First-principles data

According to PBEsol+U, Cu2CoCrO4 [C2/m, no. 12] has a maximum site-projected spin moment of 2.957 Bohr magnetons.

At the HSE06 level, Ti_Ta in LiTaO3 (lithium tantalate) [Pnma, no. 62] (remark: further charges may be stable) shows a transition level ε(+/−) measured from the VBM of 0.90 eV and a transition level ε(+/−) measured down from the CBM of 3.35 eV.

At the r2SCAN level, Y2Ru2Zn3 [C2/m, no. 12] shows a Drude plasma frequency of 3.29 eV, an rms band velocity at the Fermi level of 3.41 ×10⁵ m/s, an interconnect figure of merit ρλ of 17.1 ×10⁻¹⁶ Ω m², an ωp,min of 2.83 eV, a largest principal plasma frequency of 3.50 eV and a product of bulk resistivity and mean free path (ρ0λ) along the optimal axis of 15.4 ×10⁻¹⁶ Ω m².

At the r2SCAN level, AuF2 (gold difluoride) [Immm, no. 71] shows a calculated density of 7.99 g/cm³, a ΔE vs. competing phases of 103 meV atom⁻¹ and a cohesive energy of 2.66 eV/atom.

At the r2SCAN + spin-orbit coupling level, C3H9Br2N [P21/c] shows a valence-band spin-splitting energy of 0.00 meV, a valence-band spin-splitting coefficient α of 0.00 eV Å, a conduction-band spin splitting of 0.00 meV and a spin-splitting coefficient α for conduction electrons of 0.00 eV Å.

According to r2SCAN, the (33-1) surface plane of ZnBe2Te3 [Cc, no. 9] (ZnBe2Te3-terminated, with ZnBe2Te3 beneath, from the bulk band edges) has a surface electron affinity (EA) of 3.00 eV.

According to r2SCAN+U, Mg3Fe2PdO4(BO3)2 [Pbam, no. 55] has a volume of 9.8 Å3/atom.

At the r2SCAN level, TaNb2Ir [Ama2, no. 40] shows a bare Drude plasma energy of 3.97 eV, a lowest plasmon excitation energy of 16.70 eV, a plasmonic quality factor −ε1/ε2 at 633 nm of 0.04, a solar absorptance αs (opaque) of 35 %, a visible light transmittance of a 10 nm film of 11 % and a spectral width of the indefinite-permittivity range of 0.00 eV.